Computed values

At the DFT-LDA level, CuAgCdSnSSe3 (P1) shows an atomic volume of 24.0 Å^3/atom. At the r2SCAN meta-GGA level, tetragonal MnHg4Se4Te (I-4) shows an atomic volume of 29.6 Å^3/atom. According to r2SCAN meta-GGA, Ti4Zn3Al2 (C2/m) has an atomic volume of 15.7 Å^3/atom. At the DFT (PBEsol) level, tetragonal Ir2TaV5 (P-4m2) shows an atomic volume of 13.9 Å^3/atom.